AlNiSi in #46 | DFT (r2SCAN) | E_form -0.35 eV per atom
Cs2SiTe4 in #12 | r2SCAN+rVV10 | E_form -0.75 eV per atom
Ag2Se2Sr in #15 | hybrid DFT (HSE06) | E_form -0.96 eV per atom
K3NaSe8Sn3 in #125 | r2SCAN, corrected for spin-orbit coupling | E_form -0.92 eV per atom
AsMnPd5 in #123 | DFT (r2SCAN) | E_form -0.45 eV per atom
Cl6HoTb in #5 | r2SCAN+rVV10 | E_form -2.68 eV per atom
TiNbMoZn in P4mm | r2SCAN+rVV10 | E_form -0.16 eV per atom
CaCu5-type LaNi5 in P6/mmm | RPBE | E_form -0.28 eV per atom; vs experimental value: formation enthalpy = -158.9 kJ/mol (CaCu5 type)